DFT results

Calculations on Zr2CoSi3 [P63/mmc] with r2SCAN yield a cell volume V of 173.3 Å³ and a number of formula units Z of 2.
With PBE, we obtain for ZrSi₂O₆ [C222] a unit-cell volume (18 atoms) of 312.7 Å³.
Calculations on SrSO₃ [P2₁/m] with LDA yield a cell volume (Z = 2) of 130.7 Å³.
With PBEsol, we obtain for Pd₃AuSn intermetallic [C2/c] a conventional cell volume of 320.7 Å³ and a number of formula units Z of 4.
With r2SCAN, we obtain for titanium iridium phosphide (TiIrP) [Pnma] a unit cell volume (Z = 4) of 166.1 Å³ and a volume per atom of 13.84 Å³.
Calculations on Zn₂V₆CSe [P4/mmm] with MACE-MPA-0 (machine-learned potential) yield a cell volume V of 148.4 Å³ and a number of atoms in the cell of 10.
Calculations on In2GaSc3N6 [Cm] with PET-MAD-S 1.6 (machine-learned potential) yield a unit cell volume (Z = 2) of 339.3 Å³.
Calculations on BaMgPt₂Ga₂ intermetallic [C2/m] with PBEsol yield a volume of the conventional unit cell (12 atoms) of 253.7 Å³ and a volume per atom of 21.14 Å³.
Calculations on cadmium mercury zinc telluride (CdHg₂Zn₂Te₅) [R3m] with SevenNet-l3i5 (machine-learned potential) yield a unit cell volume (hexagonal axes) of 2027 Å³, a number of formula units Z of 6 and a volume per atom of 33.78 Å³.
With r2SCAN, we obtain for EuMg2Ag [Cmcm] a volume of the conventional unit cell (Z = 4) of 408.0 Å³ and a volume per atom of 25.50 Å³.
With mBEEF, we obtain for CuPt [P4/mmm] a unit-cell volume of 26.20 Å³, a number of atoms in the cell of 2 and a volume per atom of 13.10 Å³.
With MACE-MPA-0+D3(BJ) (machine-learned potential), we obtain for SiGeO4 [Pnc2] a cell volume V of 102.7 Å³ and a number of formula units Z of 2.
Calculations on vacancy-ordered double perovskite Cs2PtBr6 [Fm-3m] with PBEsol yield a unit cell volume (36 atoms) of 1198 Å³.
Calculations on HfNi₄Pt intermetallic [F4̄3m] with PBEsol yield a volume of the conventional unit cell of 297.4 Å³ and a number of formula units Z of 4.
Calculations on ordered Sn₀.₅Ge₀.₅N [Ima2] with PBEsol yield a volume of the unit cell of 220.3 Å³ and a number of atoms in the cell of 16.
Calculations on Ti₅MnRh₄ intermetallic [P4/mmm] with PBEsol yield a unit cell volume of 140.7 Å³, a number of atoms in the cell of 10 and a volume per atom of 14.07 Å³.
Calculations on ordered Sc₀.₅In₀.₅N [R3̄m] with PBEsol yield a cell volume (hexagonal axes, 12 atoms) of 142.6 Å³.
With r2SCAN, we obtain for Cu2Al2Se3Te [C2] a unit cell volume of 367.7 Å³ and a number of formula units Z of 2.
Calculations on Nb₃Co intermetallic [Pm3̄n] with r2SCAN yield a unit cell volume of 129.2 Å³ and a number of formula units Z of 2.
Calculations on C₃₀H₃₀Er₂N₂O₁₆ [P1̄] with r²SCAN+rVV10 yield a unit-cell volume (80 atoms) of 772.8 Å³.
Calculations on AuRb₄I₂Cl [P2/m] with MACE-MPA-0+D3(BJ) (machine-learned potential) yield a cell volume V of 338.4 Å³, a number of formula units Z of 1 and a volume per atom of 42.30 Å³.
Calculations on Hg₄Te₃Se [P4̄3m] with r2SCAN yield a unit cell volume of 271.9 Å³ and a number of formula units Z of 1.
Calculations on Y3TaO7 [C2221] with r2SCAN yield a unit cell volume of 585.2 Å³, a number of formula units Z of 4 and a volume per atom of 13.30 Å³.
Calculations on scandium aluminum oxide (Sc₃AlO₆) [Pna2₁] with HSE06 yield a unit cell volume (Z = 4) of 443.6 Å³.